Simulation summary

crystal  space group  method  remark  result
CaCu4As2  R-3m  r²SCAN+SOC  -  unit cell volume (hexagonal axes, Z = 3) 333.0 Å³
Ba₂IrAl  R3m, no. 160  r2SCAN  -  volume of the conventional unit cell (hexagonal axes, Z = 3) 447.9 Å³
La₂YSb₃O₈I₂  I4mm, no. 107  r2SCAN  -  volume of the unit cell 593.0 Å³; number of formula units Z 2
Zr₃Ta₃Ir₂  R32, no. 155  BEEF-vdW  -  unit cell volume (hexagonal axes, 24 atoms) 445.1 Å³
CsGaS₃  P2₁/c, no. 14  r2SCAN  -  conventional cell volume (Z = 4) 597.0 Å³
Cd₃Se₂Te  P3m1, no. 156  PBE  -  unit-cell volume (Z = 1) 191.9 Å³
Ba2CePuO6  P21/c  r²SCAN+U  -  unit-cell volume 340.6 Å³; number of formula units Z 2; volume per atom 17.03 Å³
ZnPb4S4Se  R3m  PBEsol  -  volume of the conventional unit cell (hexagonal axes, 30 atoms) 722.5 Å³; volume per atom 24.08 Å³
L12 PdAu₃  Pm-3m, no. 221  PBE  -  volume of the conventional unit cell 68.97 Å³; number of formula units Z 1
YbNi₄Au  F-43m, no. 216  LDA  doubtful  conventional cell volume 302.7 Å³; number of atoms in the cell 24
TiAu₅As  P4/mmm, no. 123  PBEsol  -  unit cell volume 126.4 Å³; number of atoms in the cell 7
TiRhAgSn  F-43m, no. 216  LAK  -  unit-cell volume (16 atoms) 281.6 Å³
KMgPCl₆  P312, no. 149  SevenNet-0+D3(BJ) (machine-learned potential)  -  unit cell volume (Z = 1) 237.5 Å³; volume per atom 26.39 Å³
Ga₃AlP₂Sb₂  Amm2, no. 38  PBE+D3(BJ)  -  cell volume (16 atoms) 390.7 Å³
Pb₃VN₃  Cmcm, no. 63  PET-OMAD-S (machine-learned potential)  -  cell volume (Z = 4) 508.3 Å³
Rh4AuMg3  P4/mmm  PET-OMat-S (machine-learned potential)  -  cell volume V 123.0 Å³; number of atoms in the cell 8
TiVTa₂O₈  Imm2, no. 44  BEEF-vdW  -  unit cell volume (24 atoms) 276.2 Å³
Fe2Au  I41/amd  r2SCAN  -  volume of the unit cell 338.2 Å³; number of formula units Z 8
SnSi₃  Pmmn, no. 59  r²SCAN+rVV10  -  unit cell volume 185.7 Å³; number of formula units Z 2; volume per atom 23.21 Å³
MgCdGe  P-62m  r2SCAN  -  cell volume V 185.2 Å³; number of formula units Z 3
Ga₂SeS  P2₁/m, no. 11  PBE+D3(BJ)  -  conventional cell volume (8 atoms) 178.0 Å³
Mo₂CrMn  Fm-3m, no. 225  SCAN  -  unit-cell volume 212.0 Å³; number of formula units Z 4
MnGaSn  I4/mmm, no. 139  r2SCAN  -  unit-cell volume 226.8 Å³; number of atoms in the cell 12
WTiSiC₃  P3m1, no. 156  optB88-vdW  -  cell volume 73.55 Å³; number of formula units Z 1
Cu₁₆Cd₈Sn₇MoTe₂₄Se₇Br  Cm, no. 8  r²SCAN+rVV10  -  unit cell volume 3616 Å³; number of formula units Z 2; volume per atom 28.25 Å³
CsRbIn₂O₂  Cm, no. 8  SevenNet-l3i5 (machine-learned potential)  -  unit cell volume 350.7 Å³; number of atoms in the cell 12
YAl₄BN₆  P3m1, no. 156  PET-MAD-S 1.6 (machine-learned potential)  -  unit cell volume (12 atoms) 130.0 Å³
RhPb  P6₃/mmc, no. 194  r2SCAN  -  volume of the unit cell 82.48 Å³; number of atoms in the cell 4; volume per atom 20.62 Å³
Nb₂GeB₂  P-6m2, no. 187  r2SCAN  -  unit cell volume 61.80 Å³; number of formula units Z 1
Ca₅Ga₂As₆  Pbam, no. 55  r²SCAN+rVV10  -  volume of the conventional unit cell (Z = 2) 612.8 Å³
VReS₂Te₂  P-6m2, no. 187  PBE+D3(BJ)  -  volume of the unit cell 112.7 Å³; number of atoms in the cell 6; volume per atom 18.79 Å³
KTl₂CrO₄  Imm2, no. 44  r²SCAN+U  -  unit cell volume (Z = 2) 318.2 Å³